Simulation summary

Calculations on AgIO2F2 (space group Cmcm) with r2SCAN+rVV10 yield a number of electrons in occupied 2p states per F atom of 5.5 and a F 2p-band center vs. VBM (occupied states) of -4.75 eV. Calculations on the La-F pair (La_Ca–F_i) in cubic calcium fluoride with r²SCAN (remark: the host may rearrange around La_Ca–F_i(-2); the host may rearrange around La_Ca(-1)) yield an association energy (positive means attraction) for (La_Ca-F_i)²⁻ from La_Ca⁻ + F_i⁻ of -0.12 eV.